Simulation summary

Within DFT-r2SCAN, InVO4 in Cmcm is found to have an rms displacement of O along one axis at 0 K of 5.9 pm, an rms displacement of O along one axis at room temperature of 9.5 pm, an rms displacement of V along one axis at 0 K of 3.8 pm, an rms displacement of V along one axis at room temperature of 7.3 pm, an rms displacement of In along one axis at 0 K of 3.5 pm and an rms displacement of In along one axis at room temperature of 7.8 pm.